{"formula": "Fe3CoNi", "sg": "#160", "xc": "EAM (force field)", "remark": "not the ground state", "unit-cell volume (hexagonal axes, Z = 3) [Å³]": 170.5, "volume per atom [Å³]": 11.37}
{"formula": "rhodium(IV) oxide", "sg": "#225", "xc": "GGA-PBEsol", "cell volume (12 atoms) [Å³]": 113.8}
{"formula": "CsNa2Bi", "sg": "#166", "xc": "HSE", "cell volume V (hexagonal axes, Z = 3) [Å³]": 489.9}
{"formula": "ZrCo6Ge6", "sg": "#191", "xc": "GGA-PBE", "conventional cell volume (13 atoms) [Å³]": 172.8}
{"formula": "GaB5N4P2", "sg": "P3m1", "xc": "PBE+D3(BJ)", "conventional cell volume (Z = 1) [Å³]": 132.2}
{"formula": "HfRu3B", "sg": "#221", "xc": "r²SCAN", "cell volume (Z = 1) [Å³]": 68.45}
{"formula": "ZrRuNiSi2", "sg": "#119", "xc": "GGA-PBEsol", "conventional cell volume (10 atoms) [Å³]": 142.8}
{"formula": "Bi3ScO6", "sg": "#148", "xc": "r²SCAN", "unit-cell volume (hexagonal axes) [Å³]": 1836, "number of atoms in the cell": 120}
{"formula": "Ni2Te", "sg": "#160", "xc": "r²SCAN", "cell volume V (hexagonal axes, 27 atoms) [Å³]": 455.2}
{"formula": "beta-tin elemental silicon", "xc": "WC", "cell volume [Å³]": 60.54, "number of atoms in the cell": 4, "volume per atom [Å³]": 15.13}
{"formula": "Rb12IClBr10", "sg": "C2/m", "xc": "r²SCAN", "cell volume V [Å³]": 1705, "number of atoms in the cell": 48}
{"formula": "chromium heminitride", "sg": "#141", "xc": "r2SCAN+rVV10", "conventional cell volume [Å³]": 111.1, "number of formula units Z": 4}
{"formula": "LaPd6Sb", "sg": "#123", "xc": "GGA-PBEsol", "cell volume V [Å³]": 135.1, "number of atoms in the cell": 8}
{"formula": "wurtzite-stannite Cu2HgGeS4", "sg": "Pmn21", "xc": "HSE", "cell volume [Å³]": 322.7, "number of atoms in the cell": 16}
{"formula": "Ni2SeI", "sg": "#59", "xc": "r2SCAN+rVV10", "unit cell volume [Å³]": 167.7, "number of atoms in the cell": 8}
{"formula": "Cs2KRuF6", "sg": "Fm-3m", "xc": "r²SCAN", "unit cell volume (40 atoms) [Å³]": 752.8}